Y2SiO5 [P2_1/c], 600 K; r2SCAN; 3rd-order/2nd-order force ratio in percent for thermal displacements with classical statistics 18; Γ_4ph as a percentage of Γ_total for heat-carrying phonons 15; off-diagonal contribution to lattice thermal conductivity in percent 47
MgCo2Cl6 [C2/m]; HSE06; computed direct band gap 4.51 eV
CaCo3Si2 [Imma]; r2SCAN; shortest Co–Si distance 2.26 Å; shortest Ca–Co distance 2.95 Å
CrRh4CuGa2 [P4/mmm], P = 10 GPa; PBEsol+DMFT; highest long-lived on-site d-electron moment in the paramagnetic (PM) phase 2.848 μ_B; largest unscreened (instantaneous) d-shell local moment 3.200 μ_B
Co4RhPt3 [C2/m]; r2SCAN; free-carrier plasma frequency 5.47 eV; rms Fermi velocity ⟨v_F²⟩^(1/2) 4.71 ×10⁵ m/s; electrical resistivity times electron MFP 9.35 ×10⁻¹⁶ Ω m²; min. plasma freq. 4.11 eV; largest principal plasma frequency 6.65 eV; figure of merit ρλ along the optimal transport axis 5.99 ×10⁻¹⁶ Ω m²
Sc3Rh2Al [P4/mmm]; r2SCAN; ΔE_f -0.9 eV atom⁻¹
Rb2HgSiTe4 [I-42m]; r2SCAN+rVV10; bulk modulus B_0 21 GPa
KCeVCl6 [P-31c]; r2SCAN+U+rVV10; volume 29 Å³/atom
NaBa2O6At [Fm-3m]; mBJ; computed bandgap 2.9 eV
SrCoRuP2 [I-4m2]; r2SCAN; product of resistivity and electron mean free path along the least favourable axis 50.7 ×10⁻¹⁶ Ω m²
Sn2Se3 [P-3m1]; r2SCAN+rVV10; shortest Sn–Se distance 2.74 Å
AcCl3 [P63/m], Zr on Ac's site, in the growth that favours it most; r2SCAN+rVV10 with HSE06 band edges; formation energy for E_F in the middle of the band gap 1.10 eV
V2CoIrSi2 [Pm]; r2SCAN; E_coh (SOC) 5.53 eV atom⁻¹
LuCdSn [I4/mmm]; r2SCAN; zz component of the Lu electric-field-gradient tensor in its principal axis system 5.71 ×10²¹ V/m²; η of the EFG at Lu 0.00; Lu NQCC (absolute value) 482 MHz; highest nuclear quadrupole resonance frequency of lutetium 103 MHz; zz component of the Cd electric-field-gradient tensor in its principal axis system 3.35 ×10²¹ V/m²; η of the EFG at Cd 0.76
CuMn2O6 [P-31m]; r2SCAN+U+rVV10; ⟨q_Bader⟩(Cu) 1.40 e; ⟨q_Bader⟩(Mn) 2.00 e; ⟨q_Bader⟩(O) -0.90 e
Sr2Ni3P4 [P-4m2]; PET-OMat-S (machine-learned potential); bulk modulus B_0 95 GPa